Simulation summary

When Ta$_2$HfS$_4$Te$_2$ (space group P3m1, trigonal) is calculated with r²SCAN+D3(BJ), the volume of the unit cell (9 atoms) is 200.4 Å³.
When Ba$_3$Ta$_2$VO$_9$ (space group P$\bar{3}$m1, trigonal) is calculated with DFT (r2SCAN), the cell volume (15 atoms) is 204.5 Å³.
We ran r²SCAN+D3 on Bi2ZnB2O7 (space group Pba2) and found that its unit cell volume is 577.9 Å³ and its number of atoms in the cell is 48.
We ran DFT (PBEsol) on Ti3Sb (space group P63/mmc) and found that its volume of the unit cell is 136.9 Å³ and its number of formula units Z is 2.
When LuPd$_3$B (space group Pm$\bar{3}$m, cubic) is calculated with DFT (r2SCAN), the unit-cell volume is 76.96 Å³ and the number of atoms in the cell is 5.
When GaAlSb2 (space group Cm) is calculated with DFT (LDA), the conventional cell volume is 673.8 Å³ and the number of atoms in the cell is 24.
We ran DFT (r2SCAN) on Pd$_3$Pt$_3$GeSb$_2$ (space group P$\bar{6}$2m, hexagonal) and found that its conventional cell volume is 153.7 Å³ and its number of atoms in the cell is 9.
We ran DFT (PBEsol) on ZrSiO4 (space group C2/m) and found that its volume of the unit cell is 290.6 Å³ and its number of atoms in the cell is 24.
When Mo2N (space group I41/amd) is calculated with DFT (PBEsol), the volume of the unit cell (12 atoms) is 141.4 Å³ and the volume per atom is 11.79 Å³.
We ran DFT (r2SCAN) on Sc$_6$SbSe$_4$ (space group Cmcm, orthorhombic) and found that its cell volume V is 943.8 Å³ and its number of atoms in the cell is 44.
When Rh$_2$MnGa (space group Fm$\bar{3}$m, cubic) is calculated with DFT (r2SCAN), the unit-cell volume is 218.7 Å³ and the number of atoms in the cell is 16.
We ran DFT (PBEsol) on Pd$_3$CuIn (space group C2/c, monoclinic) and found that its cell volume V (20 atoms) is 297.9 Å³.
When KBiTi$_2$O$_6$ (space group Pmm2, orthorhombic) is calculated with MACE-MPA-0 (machine-learned potential), the volume of the unit cell (10 atoms) is 141.1 Å³ and the volume per atom is 14.11 Å³.
When Mo$_2$Co$_2$Al (space group Immm, orthorhombic) is calculated with DFT (PBEsol), the cell volume (Z = 2) is 131.1 Å³.
We ran DFT (r2SCAN) on La2LuAlO6 (space group P-6m2) and found that its volume of the unit cell is 148.9 Å³ and its number of formula units Z is 1.
When Cr2MoCo (space group Fm-3m) is calculated with MACE-MPA-0 (machine-learned potential), the unit-cell volume is 202.8 Å³ and the number of formula units Z is 4.